{"formula": "tetragonal La2YScO", "sg": "#123", "xc": "r2SCAN+rVV10", "states at the Fermi level per eV per atom of its element (La 5d)": 0.72, "states at the Fermi level per eV per atom of its element (La 4f)": 0.093, "states at the Fermi level per eV per atom of its element (Y 4d)": 0.84, "states at the Fermi level per eV per atom of its element (Sc 3d)": 0.62, "states at the Fermi level per eV per atom of its element (O 2p)": 0.015}